Simulation summary

Crystal, Space group, Functional, Remark, Result
Ag7Zn2InSb2, #65, r2SCAN, -, smallest silver–silver separation d_min 2.75 Å; nearest-neighbour Ag–Zn distance 2.75 Å; nearest-neighbour Ag–Sb distance 2.83 Å; nearest-neighbour Ag–In distance 2.94 Å
MnCo5Ga6, #71, r2SCAN, -, 3d orbital population per Mn atom (occupied states) 5.7; band center ε_3d − EF of occupied Mn states -3.01 eV; 3d orbital population per Co atom (occupied states) 8.0; band center ε_3d − EF of occupied Co states -1.89 eV; 4s orbital population per Ga atom (occupied states) 1.1; band center ε_4s − EF of occupied Ga states -7.83 eV
Hf3ZrO8, #111, r2SCAN, -, magnetic moment 0.00 Bohr magnetons per atom
NaLi2N9, #12, AFQMC, -, cohesive energy (E_coh) 4.064 eV per atom
NbO2, #141, r2SCAN, -, R at λ = 450 nm 19 %; R at λ = 550 nm 59 %; R at λ = 633 nm 72 %; R at λ = 650 nm 73 %
Rb2VCl3F, Immm, PBEsol, not the ground state, lowest optical phonon frequency at Γ (imaginary shown as negative) 45.57 cm⁻¹
MnNi14Zn, #38, r2SCAN, -, local magnetic moment on Mn 3.53 μB; local magnetic moment on Zn -0.03 μB
Ba2AmTiO6, Fm-3m, r2SCAN, -, magnetic moment 0.00 Bohr magnetons per atom